DFT results

1. monoclinic BaCa3O12 (space group C2, monoclinic): GGA-PBEsol unit cell volume 421.2 Å³, number of formula units Z 2
2. 8H-zinc sulfide (space group P63mc, hexagonal): r²SCAN unit cell volume (Z = 8) 313.1 Å³
3. rhombohedral CsGeF3 (space group R3m, rhombohedral): GGA-PBE unit cell volume (hexagonal axes, 15 atoms) 342.8 Å³
4. orthorhombic magnesium indium oxide (space group Imma, orthorhombic): PET-OMAD-S+D3(BJ) (machine-learned potential) unit cell volume 346.0 Å³, number of atoms in the cell 28
5. orthorhombic URhC2 (space group Pmmn, orthorhombic): r²SCAN unit cell volume 101.5 Å³, number of formula units Z 2, volume per atom 12.69 Å³
6. tetragonal Ta2AgAl (space group I4/mmm, tetragonal): SevenNet-l3i5 (machine-learned potential) unit cell volume 137.8 Å³, number of formula units Z 2
7. PaAl2 (space group Fd-3m): r²SCAN unit cell volume 469.9 Å³, number of formula units Z 8
8. rhombohedral Pt6Al (space group R-3, rhombohedral): r²SCAN unit cell volume (hexagonal axes, Z = 3) 320.2 Å³
9. orthorhombic Ti2Co3Al (space group Cmmm, orthorhombic): EAM (force field) unit cell volume 167.7 Å³, number of atoms in the cell 12, volume per atom 13.97 Å³
10. BaRh5Sb2 (space group Immm): r²SCAN unit cell volume (16 atoms) 310.4 Å³, volume per atom 19.40 Å³
11. rhombohedral RuPt2Al4 (space group R-3m, rhombohedral): GGA-PBEsol unit cell volume (hexagonal axes, Z = 3) 315.0 Å³, volume per atom 15.00 Å³
12. orthorhombic V2ZrTiN4 (space group Cmmm, orthorhombic): GGA-PBEsol (remark: not the ground state; doubtful) unit cell volume 153.2 Å³, number of formula units Z 2